BaCdSe2 in Pnma / r²SCAN's bands fitted to HSE06's (with spin-orbit coupling) / E_CBM − E_VBM of the bands used (HSE06+SOC) 2.06 eV
FrCdCmSe3 in Cmcm / r²SCAN+rVV10 / E above hull 0.0 meV per atom / density 6.95 g/cm³ / total magnetization 0.00 μB per formula unit / energy of formation including the spin-orbit interaction -1.518 eV per atom
Au2BaIn4Pd in R-3m / r2SCAN meta-GGA / elastic stiffness C11 88.2 GPa / elastic stiffness C12 60.5 GPa / elastic stiffness C13 43.0 GPa / elastic stiffness C33 46.6 GPa / elastic stiffness C44 7.2 GPa / elastic stiffness C14 5.8 GPa
calcium zinc oxysulfide (CaZnOS) in P63mc / LAK (remark: doubtful: it includes the strain energy of another functional's geometry) / enthalpy of formation -2.2 eV per atom
C20H24N2 in P-1 / r²SCAN+rVV10 / DOS effective mass m_d* of the conduction band 15 m_e / N_C (300 K) 1.4e+21 per cm³ / energy difference between the first and second conduction bands 1.58 eV / effective mass of a hole (m*_h) 13 m_e / DOS effective mass m*_DOS (holes) 14 m_e / N_v at 300 K 1.3e+21 per cm³
NiInHfTe3 in P21/m / r²SCAN+rVV10 / EFG tensor eigenvalue V_zz for Ni 3.62 ×10²¹ V/m² / EFG asymmetry (Ni) 0.95 / unsigned quadrupole coupling constant (QCC) of Ni 14.2 MHz / highest pure quadrupole resonance frequency of nickel 8.09 MHz / EFG tensor eigenvalue V_zz for In 3.58 ×10²¹ V/m² / EFG asymmetry (In) 0.49
Cl6CsRuTl in P312 / r²SCAN+rVV10 / E above hull 113 meV per atom / crystal binding energy relative to isolated atoms 3.20 eV per atom / density 3.71 g/cm³ / energy of formation including the spin-orbit interaction -1.218 eV per atom
AgCl6RbSb in P312 / HSE06 hybrid DFT / calculated smallest direct gap 0.99 eV / calculated band gap including spin-orbit coupling 0.95 eV
filled skutterudite Fe4Sb12Sr / r2SCAN meta-GGA / square root of the per-axis mean-square displacement (MSD) of Sr at 298 K 0.111 angstrom / square root of the per-axis mean-square displacement (MSD) of Fe at 298 K 0.068 angstrom / square root of the per-axis mean-square displacement (MSD) of Sb at 298 K 0.078 angstrom
zinc oxide (ZnO) in P63mc, (11-20) surface, terminated by ZnO over ZnO, from the bulk band edges / r2SCAN meta-GGA / surface electron affinity 5.0 eV; vs experiment: ZnO (phase not stated): surface electron affinity = 4.1 eV (from conduction band level)
Hf3O8Zr in P-1, H_i defect, growth conditions most conducive to defect formation / r²SCAN with HSE06 band edges / defect formation energy at the valence band maximum (q = +1) -1.76 eV / defect formation energy at the valence band maximum (q = -1) 5.94 eV
CsDyS4 in P4/nbm / r²SCAN+rVV10 / volume 25 A^3/atom
Au4Ag2In3 in C2/m / DFT (PBEsol) / lattice parameter along the a axis 9.345 angstrom / lattice parameter b 3.271 angstrom / cell parameter along the c axis 11.35 angstrom / density 13.13 g/cm³ / average nearest-neighbour interatomic distance 2.782 angstrom / angle β between the conventional lattice vectors a and c 100.8 degrees
Sr2CaNi3O6 in Fmmm / PBE+U / maximum spin magnetic moment on a single atom 1.700 μ_B
InLu3O6 in Ia-3 / HSE06 hybrid DFT / calculated smallest direct gap 4.02 eV
CaNi4Si4 in I4/m / r2SCAN meta-GGA / spectral width of the indefinite-permittivity range 0.00 eV / absorptive part ε_2 of the interband dielectric function averaged from 800 to 2500 nm 8.7
GaMnRh6 in P4/mmm / r2SCAN meta-GGA / DOS at the Fermi level 0.77 per eV per atom
Sc2NiS in Cmcm / r2SCAN meta-GGA / plasma frequency 3.29 eV / square root of the mean-square Fermi velocity 3.05 ×10⁵ m/s / electrical resistivity times electron MFP 15.4 ×10⁻¹⁶ Ω m² / minimum plasma frequency 1.54 eV / ħω_p (max) 4.01 eV / product of resistivity and electron mean free path along the most favourable axis 11.2 ×10⁻¹⁶ Ω m²
Cs2PSbZn2 in P-6m2, lattice parameters set to Cs2Zn2AsP values / TPSS / density of states within about 0.2 eV of the Fermi energy 0.086 states/eV per atom
Y2Pd3ZnSn4 in P-4m2 / r2SCAN meta-GGA / calculated energy gap 0.0 eV
C2SSc4Sn in P-6m2 / r2SCAN meta-GGA (remark: metallic, and in good metals electrons carry most of the heat) / K/G 1.42 / longitudinal wave velocity 7.08 km/s / S-wave velocity V_S 4.27 km/s / Debye sound velocity v_D 4.72 km/s / θ_Debye 549 K / κ_ph,min 1.3 W/mK
Au2Mg4Pd3 in C2/m / r2SCAN meta-GGA / ρλ along the worst axis 13.5 ×10⁻¹⁶ Ω m²
AlAu3CaSn in C2/c / r2SCAN meta-GGA / EFG tensor eigenvalue V_zz for Ca 1.64 ×10²¹ V/m² / EFG asymmetry (Ca) 0.20 / unsigned quadrupole coupling constant (QCC) of Ca 1.62 MHz / highest pure quadrupole resonance frequency of calcium 0.346 MHz / EFG tensor eigenvalue V_zz for Al -0.59 ×10²¹ V/m² / EFG asymmetry (Al) 0.90
Al9Ca2La in R-3m / DFT (PBEsol) / bulk elastic modulus 67 GPa
MnP2S6 in C2 / r²SCAN+rVV10 and HSE06 (remark: signs depend on the cell's orientation) / piezoelectric charge constant (d14) -1.2 pC/N / piezoelectric charge constant (d16) -3.9 pC/N / piezoelectric charge constant (d21) -1.9 pC/N / piezoelectric charge constant (d22) 2.0 pC/N / piezoelectric charge constant (d23) -0.6 pC/N / piezoelectric charge constant (d25) -2.7 pC/N
Au2CeSi2 in I4/mmm / r2SCAN meta-GGA / enthalpy of formation -0.6 eV per atom
Sb2Sn2Te5 in P-3m1, free carriers (electrons) / HSE06 + spin-orbit coupling / 600 K Seebeck coefficient when doped to 1e+18 carriers per cubic centimeter 101 uV/K / 600 K Seebeck coefficient when doped to 1e+19 carriers per cubic centimeter -178 uV/K / 600 K Seebeck coefficient when doped to 1e+20 carriers per cubic centimeter -116 uV/K
zircon-type gadolinium vanadate / HSE06+D3 / calculated smallest direct gap 4.65 eV
NiTi2 in I4/mcm / r2SCAN meta-GGA / unsigned quadrupole coupling constant (QCC) of Ni 1.19 MHz / highest pure quadrupole resonance frequency of nickel 0.593 MHz
BeCdS2 in I-42d / r2SCAN meta-GGA / largest longitudinal piezoelectric stress constant 0.20 C m⁻² / maximum longitudinal piezoelectric strain coefficient 2.1 pC/N / maximum shear piezoelectric charge constant 3.8 pC/N / unsigned hydrostatic piezo coefficient d_h 0.0 pC/N / highest longitudinal piezoelectric coefficient g 26.9 mV m/N / maximum piezoelectric coupling k² for the thickness mode 0.4 %
Y2Rh5AgB2 in P4/mbm / r2SCAN meta-GGA / ρλ along the worst axis 30.5 ×10⁻¹⁶ Ω m²
CsIrO6Pa in Imma / r2SCAN meta-GGA / m_h* (∥ a) 1.4 m_e / hole eff. mass (b direction) 2.5 m_e / hole effective mass along c 3.0 m_e